{"formula": "BaTaO₃ (barium tantalum oxide)", "sg": "No. 221", "xc": "r2SCAN", "shear modulus [GPa]": 101, "Young's modulus E [GPa]": 258}
{"formula": "BeHg₂ZnS₄ (beryllium mercury zinc sulfide)", "sg": "No. 156", "xc": "PBEsol", "lowest zone-center optical phonon frequency (negative if imaginary) [cm-1]": 18.24}
{"formula": "Ag₃BO₃ (silver orthoborate)", "sg": "No. 155", "xc": "r2SCAN", "Drude plasma energy ħΩ_p [eV]": 1.19, "square root of the mean-square Fermi velocity [×10⁵ m/s]": 2.06, "λ × ρ0 [×10⁻¹⁶ Ω m²]": 125, "plasma frequency along the direction where it is lowest [eV]": 0.95, "maximum plasma frequency [eV]": 1.29, "resistivity × MFP along the best axis [×10⁻¹⁶ Ω m²]": 116}
{"formula": "Sr₄SbNTe", "sg": "No. 63", "case": "mobile holes (h⁺)", "xc": "r²SCAN+SOC", "remark": "The undoped crystal's own electrons and holes change the coefficient by 10 μV/K or more up to 10¹⁹ per cm³ at 900 K, and the second set's often at heavier doping and lower temperature too. Those values hang on the gap, and on giving electrons and holes the same relaxation time. r2SCAN usually makes a gap too narrow. HSE06 gives these bands a gap of 1.09 eV", "peak relaxation-time-normalized power factor at 300 K [×10¹⁰ W/(m K² s)]": 7.0, "peak relaxation-time-normalized power factor at 600 K [×10¹⁰ W/(m K² s)]": 20, "peak relaxation-time-normalized power factor at 900 K [×10¹⁰ W/(m K² s)]": 35}
{"formula": "ZnIn₄Sb₄S", "sg": "No. 160", "xc": "r2SCAN", "lowest zone-center optical phonon frequency (negative if imaginary) [cm-1]": -26.29}
{"formula": "Ag₄SnP₁₀ (silver tin phosphide)", "sg": "No. 160", "case": "mobile holes (h⁺)", "xc": "HSE06+SOC", "thermoelectric power at 300 K and a carrier density of 1e+18 cm⁻³ [μV K⁻¹]": 0, "thermoelectric power at 300 K and a carrier density of 1e+19 cm⁻³ [μV K⁻¹]": 128, "thermoelectric power at 300 K and a carrier density of 1e+20 cm⁻³ [μV K⁻¹]": 55}
{"formula": "crystalline Ru in contact with a-HfO₂, with 2 interfacial O atoms per nm²", "xc": "r²SCAN with HSE06 band edges", "remark": "a learned potential made the glass; doubtful", "barrier height ΦBp [eV]": 3.257}
{"formula": "CaTiMo(PO₄)₃", "sg": "No. 161", "xc": "r²SCAN+U", "elastic tensor component C11 [GPa]": 197, "elastic tensor component C12 [GPa]": 98.7, "elastic tensor component C13 [GPa]": 92.9, "elastic tensor component C33 [GPa]": 179, "elastic tensor component C44 [GPa]": 59.2, "elastic tensor component C14 [GPa]": -3.6}
{"formula": "MnCrO4", "sg": "Cmcm", "xc": "r²SCAN+U", "mean net atomic charge of Mn from Bader analysis [e]": 1.69, "mean net atomic charge of Cr from Bader analysis [e]": 2.19, "mean net atomic charge of O from Bader analysis [e]": -0.97}
{"formula": "HgSn₂I₄ (mercury tin iodide)", "sg": "No. 166", "xc": "r²SCAN+rVV10 shifted to the HSE06 gap", "computed absorption edge offset above Eg [eV]": 0.33, "threshold energy for direct absorption of 10 per micrometer [eV]": 2.89, "direct optical absorption coefficient α at λ = 589 nm [per μm]": 0.25, "η_max of an ideal 0.5 μm thick solar cell (direct transitions only) [%]": 14.6}
{"formula": "BaAl2Se2S2", "sg": "Cccm", "xc": "r²SCAN+rVV10", "electron mass parallel to the a-axis [m0]": 0.48, "b-axis electron effective mass [m0]": 0.53, "electron effective mass me* along the c direction [m0]": 1.4}
{"formula": "K₂ZrGe₂O₇", "sg": "No. 15", "case": "Ge antisite on the Zr site (Ge_Zr), in the growth that favours it most", "xc": "r²SCAN with HSE06 band edges", "remark": "further charges may be stable", "charge-state +2 formation energy (EF at the VB maximum) [eV]": -0.23, "charge-state +1 formation energy (EF at the VB maximum) [eV]": -0.74, "charge-state 0 formation energy (EF at the VB maximum) [eV]": 0.76}
{"formula": "monoclinic bismuth titanate", "xc": "r2SCAN", "elastic tensor component C44 [GPa]": 41.8, "elastic tensor component C55 [GPa]": 59.9, "elastic tensor component C66 [GPa]": 68.9, "elastic tensor component C15 [GPa]": -12.7, "elastic tensor component C25 [GPa]": 6.0, "elastic tensor component C35 [GPa]": -0.8}
{"formula": "diamond-cubic Ge", "sg": "Fd-3m", "case": "Bi on Ge's site next to Bi on Ge's site", "xc": "HSE06", "E_bind (p-type limit, EF = Ev, positive if bound) [eV]": -0.35, "E_bind (EF = Ev + Eg/2, positive if bound) [eV]": -0.35, "E_bind (n-type limit, EF = Ec, positive if bound) [eV]": 0.24, "E_bind (neutral defects, positive if bound) [eV]": 0.24}
{"formula": "Ba3Sb2P", "sg": "P-62m", "case": "electrons", "xc": "r²SCAN+SOC", "remark": "The undoped crystal's own electrons and holes change the coefficient by 10 μV/K or more up to 10¹⁸ per cm³ at 600 K and up to 10¹⁹ at 900 K, and the second set's often at heavier doping and lower temperature too. Those values hang on the gap, and on giving electrons and holes the same relaxation time. r2SCAN usually makes a gap too narrow. HSE06 gives these bands a gap of 0.62 eV", "peak relaxation-time-normalized power factor at 300 K [×10¹⁰ W/(m K² s)]": 18, "peak relaxation-time-normalized power factor at 600 K [×10¹⁰ W/(m K² s)]": 44, "peak relaxation-time-normalized power factor at 900 K [×10¹⁰ W/(m K² s)]": 64}
{"formula": "AlCrO2", "sg": "R-3m", "case": "(01-12) surface", "xc": "r2SCAN", "surface formation energy [J/m²]": 1.14}
{"formula": "NaZnSb (sodium zinc antimonide)", "sg": "No. 129", "xc": "r2SCAN", "ε1 at 633 nm": 19, "imaginary dielectric function ε2(633 nm)": 3.8}
{"formula": "ZrS₃(001) [P2₁/m]/GeSb₂Te₄(0001) [R3̄m] stack", "xc": "r²SCAN+rVV10 with HSE06 band edges", "valence-band edge of ZrS₃ above that of GeSb₂Te₄ [eV]": -2.00}
{"formula": "ordered Mg₀.₅Cd₀.₅O", "sg": "No. 160", "case": "substitutional Li on the Cd site (Li_Cd)", "xc": "HSE06", "remark": "further charges may be stable", "trap level Et − Ev (0/1+) [eV]": 0.38, "trap depth Ec − Et (0/1+) [eV]": 1.79, "trap level Et − Ev (1−/0) [eV]": 0.61, "trap depth Ec − Et (1−/0) [eV]": 1.56}
{"formula": "SrBiCdFeO₆", "sg": "No. 4", "xc": "r²SCANh", "r²SCANh bandgap Eg [eV]": 1.69, "difference between the direct and fundamental band gaps (r2SCANh) [eV]": 0.00}
{"formula": "TlBiCo₂Cl₈ (thallium bismuth cobalt chloride)", "sg": "No. 148", "xc": "r²SCAN+U+rVV10", "net magnetization [Bohr magnetons per atom]": 0.00}
{"formula": "MgGe2O5", "sg": "P-1", "case": "F on O's site, site 2i at 0.12 0.95 0.25, in the growth that favours it most", "xc": "r²SCAN with HSE06 band edges", "remark": "further charges may be stable", "defect formation energy at mid-gap [eV]": 0.00}
{"formula": "SrLaAuSTe₂(010) slab", "sg": "No. 63", "case": "14.4 Å film", "xc": "HSE06", "computed bandgap energy [eV]": 1.32}
{"formula": "CaLa₂ZrO₆ (calcium lanthanum zirconium oxide)", "sg": "No. 14", "case": "(010)-oriented surface", "xc": "r2SCAN", "surface formation energy [J/m²]": 1.09}
{"formula": "Ta3Nb3Sb2", "sg": "Pmm2", "xc": "r2SCAN", "ε″ (interband, 0.5 eV)": 84, "ε″ (interband, 0.75 eV)": 55, "ε″ (interband, 1 eV)": 40, "ε″ (interband, 1.25 eV)": 33, "ε″ (interband, 1.5 eV)": 35, "ε″ (interband, 2 eV)": 25}
{"formula": "WTe2 on Mo0.75W0.25Se2", "xc": "r²SCAN+rVV10 with HSE06 band edges", "remark": "this method failed a lab check: barrier for holes", "valence-band edge of Mo₀.₇₅W₀.₂₅Se₂ above that of WTe₂ [eV]": -0.787}
{"formula": "Ba₆PtAu₂S (barium platinum gold sulfide)", "sg": "No. 146", "xc": "r2SCAN", "density of electronic states at εF [per eV per atom]": 0.51}
{"formula": "Y4GeBi2", "sg": "I-42d", "xc": "r²SCAN+rVV10", "elastic tensor component C11 [GPa]": 136, "elastic tensor component C12 [GPa]": 45.1, "elastic tensor component C13 [GPa]": 29.0, "elastic tensor component C33 [GPa]": 120, "elastic tensor component C44 [GPa]": 24.2, "elastic tensor component C66 [GPa]": 35.1}
{"formula": "a-Al₀.₅₈Zr₀.₃₅Hf₀.₀₇O₁.₇₁", "xc": "r²SCAN+rVV10", "remark": "a learned potential made the glass", "Cahill-Pohl minimum thermal conductivity at 300 K [W m⁻¹ K⁻¹]": 1.2, "κ_min (Cahill-Pohl, high-T limit) [W m⁻¹ K⁻¹]": 1.5, "longitudinal sound speed cL [km/s]": 6.51, "transverse sound velocity [km/s]": 3.46}
{"formula": "La₄AgC (lanthanum silver carbide)", "sg": "No. 15", "xc": "r2SCAN", "formation energy from the elements [eV/atom]": -0.13}
{"formula": "CuGeO3", "case": "sheet", "xc": "HSE06", "electron affinity (EA) [eV]": 4.61}
{"formula": "CuMg₂AlS₄ (copper magnesium aluminum sulfide)", "sg": "No. 121", "xc": "r2SCAN", "V/N [Å3/atom]": 20.5}